First-principles data

SrHfS4 (P4_2/mmc, #131) was studied in r2SCAN+rVV10, where its unit cell volume (12 atoms) equals 255.5 Å³.
Within LDA, C15 HfCr2 is found to have a unit cell volume (24 atoms) of 333.8 Å³ and a volume per atom of 13.91 Å³.